DFT results

r2SCAN run on tetragonal Y5Ni2Zn (I4/mcm) finished: density of states at the Fermi energy = 0.94 per eV per atom
r²SCAN+rVV10 run on rhombohedral Y8SiTe3Se3 (R-3m) finished: density of states at the Fermi energy = 0.46 per eV per atom
r2SCAN run on monoclinic La3Ag4Ga2 (C2/m) finished: density of states at the Fermi energy = 0.83 per eV per atom
r²SCAN+rVV10 run on monoclinic Ba2SrYS4 (P2/m) finished: density of states at the Fermi energy = 0.23 per eV per atom
r²SCAN+rVV10 run on monoclinic ZrP2Se (Pm) finished: density of states at the Fermi energy = 0.059 per eV per atom
r2SCAN run on orthorhombic YMg2Ru (Cmcm) finished: density of states at the Fermi energy = 0.59 per eV per atom
r2SCAN run on tetragonal Zr5Ga2Bi (I4/mcm) finished: density of states at the Fermi energy = 0.91 per eV per atom
r2SCAN run on orthorhombic Ba2In3Ge (Pmm2) finished: density of states at the Fermi energy = 0.40 per eV per atom
r2SCAN run on Y2ZrPd5Al2 (P4/mbm) finished: density of states at the Fermi energy = 0.59 per eV per atom
r2SCAN run on Fe2RhPt6 (C2/m) finished: density of states at the Fermi energy = 0.81 per eV per atom
r2SCAN run on rhombohedral Ce2Ni3Os (R-3m) finished: density of states at the Fermi energy = 1.09 per eV per atom
r2SCAN run on orthorhombic TaBe (Cmcm) finished: density of states at the Fermi energy = 0.60 per eV per atom
r2SCAN run on Tm3Fe4Ge4 (Immm) finished: density of states at the Fermi energy = 0.55 per eV per atom
r2SCAN run on tetragonal Y5In2Ge (I4/mcm) finished: density of states at the Fermi energy = 0.76 per eV per atom
r2SCAN run on YPt2Cu3 (Imm2) finished: density of states at the Fermi energy = 0.22 per eV per atom
r2SCAN run on Ti5NbMn4 (P4/mmm) finished: density of states at the Fermi energy = 0.86 per eV per atom